Simulation summary

Calculations on ordered In0.5Ga0.5Se [R-3m, rhombohedral] with vdW-DF-C09 yield a lowest zone-center optical phonon frequency (negative if imaginary) of 77.19 cm^-1.
With PBEsol, we obtain for the Zr-Pt-Rh-Zn compound Zr3Pt2RhZn3 [P-62m, hexagonal] a lowest zone-center optical phonon frequency (negative if imaginary) of 94.05 cm^-1.
With PBEsol, we obtain for MgZnO2 [Pmmn] (+2% biaxial strain in the (100) plane) a lowest zone-center optical phonon frequency (negative if imaginary) of 123.4 cm^-1, an average κL at 300 K of 8.494 W/(m·K) and a mean phonon thermal conductivity κph at 300 K, excluding phonon-isotope scattering of 8.589 W/(m·K).
Calculations on 1T-tantalum diselenide (+2% uniaxial strain along [1-100], other dimensions held) with r2SCAN+D3(BJ) yield a lowest zone-center optical phonon frequency (negative if imaginary) of 150.4 cm^-1.
Calculations on the Ca-Pd compound Ca4Pd [Pm-3m, cubic] with r²SCAN yield a lowest zone-center optical phonon frequency (negative if imaginary) of 59.27 cm^-1.
With PBEsol, we obtain for Al2NP [Pmn2_1, orthorhombic] (-1% biaxial strain in the (001) plane) a lowest zone-center optical phonon frequency (negative if imaginary) of 79.76 cm^-1, an average κL at 300 K of 29.17 W/(m·K) and a mean phonon thermal conductivity κph at 300 K, excluding phonon-isotope scattering of 29.17 W/(m·K).
With r²SCAN, we obtain for ZrWCoSi2 [I-4m2] a lowest zone-center optical phonon frequency (negative if imaginary) of 123.0 cm^-1.
With HSE06, we obtain for monoclinic gallium(III) sulfide [Cc, monoclinic] a lowest zone-center optical phonon frequency (negative if imaginary) of 73.41 cm^-1.
Calculations on molybdenum dibromide dioxide [Cc, monoclinic] with r2SCAN+rVV10 yield a lowest zone-center optical phonon frequency (negative if imaginary) of 50.16 cm^-1.
Calculations on oxygen [Cmme, orthorhombic] with rVV10 (remark: doubtful: it relaxed to a cell whose proportions differ from the given one's by over 8%) yield a lowest zone-center optical phonon frequency (negative if imaginary) of 108.9 cm^-1.
Calculations on Y2MnFe3Al4C2 [Fmmm, orthorhombic] with MACE-MPA-0 (machine-learned potential) yield a lowest zone-center optical phonon frequency (negative if imaginary) of 69.56 cm^-1.
With r²SCAN, we obtain for Cd4HgS4Te [Imm2, orthorhombic] a lowest zone-center optical phonon frequency (negative if imaginary) of 27.36 cm^-1.
Calculations on zinc metagermanate [Amm2, orthorhombic] with PBEsol yield a lowest zone-center optical phonon frequency (negative if imaginary) of 43.50 cm^-1.
Calculations on LaRu2Si2N [I4/mmm, tetragonal] (+3% uniaxial strain along [110]) with HSE06 yield a lowest zone-center optical phonon frequency (negative if imaginary) of -50.76 cm^-1.
Calculations on In6GaAs3Sb4 [Cm, monoclinic] (at 4 GPa) with r²SCAN yield a lowest zone-center optical phonon frequency (negative if imaginary) of 29.42 cm^-1.
Calculations on the Mg-Rh-Ag compound Mg4RhAg [P4/mmm, tetragonal] (at 3 GPa) with PET-OMAD-S (machine-learned potential) yield a lowest zone-center optical phonon frequency (negative if imaginary) of 72.49 cm^-1.
Calculations on In2AlP2As [Cm, monoclinic] with PBEsol yield a lowest zone-center optical phonon frequency (negative if imaginary) of 59.34 cm^-1.
Calculations on the Y-Zr-Al compound YZr2Al6 [P6/mmm, hexagonal] with HSE06 yield a lowest zone-center optical phonon frequency (negative if imaginary) of 132.0 cm^-1.
With r²SCAN, we obtain for CaAl2O4 [P21/m] (+0.8% biaxial strain in the (001) plane) a lowest zone-center optical phonon frequency (negative if imaginary) of 151.4 cm^-1.
With MACE-MPA-0 (machine-learned potential), we obtain for TaCoIrAl5 [Pmm2] a lowest zone-center optical phonon frequency (negative if imaginary) of 74.67 cm^-1.
Calculations on the Ir-Ni compound IrNi5 [Cmmm, orthorhombic] (-2.25% biaxial strain in the (010) plane, other dimensions held) with r²SCAN yield a lowest zone-center optical phonon frequency (negative if imaginary) of 154.9 cm^-1.
With PBEsol, we obtain for ordered PbS0.25Te0.75 [C2/m, monoclinic] (+1.5% uniaxial strain along [010], other dimensions held) a lowest zone-center optical phonon frequency (negative if imaginary) of 14.87 cm^-1.
With MACE-MPA-0 (machine-learned potential), we obtain for the Zr-Cr-Mn compound ZrCr2Mn [F-43m, cubic] a lowest zone-center optical phonon frequency (negative if imaginary) of 166.1 cm^-1.
With PBEsol, we obtain for ordered SnSe0.75Te0.25 [R-3m, rhombohedral] (-0.75% biaxial strain in the (0001) plane) a lowest zone-center optical phonon frequency (negative if imaginary) of 35.43 cm^-1.